DFT results

When Mg2Zn3S5 (No. 119) is calculated with SevenNet-0 (machine-learned potential), the conventional cell volume is 427.5 Å³ and the number of formula units Z is 2.
When cubic double perovskite barium yttrium tantalate is calculated with MACE-MPA-0 (machine-learned potential), the cell volume V is 623.6 Å³ and the number of formula units Z is 4.
When cubic SnTiO3 is calculated with DFT-PBE, the volume of the conventional unit cell (Z = 1) is 61.49 Å³.
When Hf2VW3 (No. 123) is calculated with r²SCAN+SOC, the unit-cell volume is 102.4 Å³, the number of formula units Z is 1 and the volume per atom is 17.07 Å³.